Within r²SCAN, La2ScIr4Ge3 (space group P-4m2) is found to have an average QTAIM atomic volume of La of 20.5 Å³, an average QTAIM atomic volume of Sc of 10.7 Å³, an average QTAIM atomic volume of Ir of 23.3 Å³ and an average QTAIM atomic volume of Ge of 15.9 Å³.
Within r2SCAN with HSE06 band edges, substitutional chlorine on the sulfur site in arsenopyrite (FeAsS) is found to have an unpaired-electron count n_unp at a net charge of +1 of 0.00 and an unpaired-electron count n_unp at a net charge of 0 of 1.
Within MACE-MPA-0 (machine-learned potential), PdAuSb2 (space group P-3m1, no. 164) is found to have a C44 of 20.66 GPa, a VRH Poisson's ratio of 0.390, a longitudinal acoustic velocity (polycrystalline average) of 3.358 km s⁻¹, an isotropic aggregate VS of 1.427 km s⁻¹ and a θD from the mean sound velocity of 169.4 K.
LaNiB3O7 (space group Cmme, no. 67) (gap: HSE06, wavelength: 589, thickness: 500) was studied in r2SCAN+U, where its calculated Kane energy at the minimum direct band gap equals 0.02 eV.
Within r2SCAN+rVV10, PbSe (space group I4/mmm, no. 139) is found to have a conduction-band effective mass parallel to the ab plane of 2.8 m0 and an electron effective mass along [001] of 0.10 m0. Experiment gives PbSe (Fm-3m) an electron mass of 0.3 m_e (density-of-states) and an electron mass of 0.07 m_e (300 K).
YScSb2O8 (space group I-4m2) was studied in PBEsol, where its mean clamped-ion dielectric constant equals 4.439, its isotropically averaged refractive index n(λ → ∞) equals 2.107 and its double refraction (ne − no) equals 0.209.
La2NSeF (space group C2/m) was studied in PBEsol, where its static relative permittivity equals 19.
Within HSE06, substitutional phosphorus on the silicon site paired with substitutional phosphorus on the silicon site in sinoite (Si2N2O) is found to have a trap level Et − Ev (2+/0) of 3.31 eV, a trap depth Ec − Et (2+/0) of 3.29 eV, a trap level Et − Ev (0/2-) of 5.49 eV and a trap depth Ec − Et (0/2-) of 1.12 eV.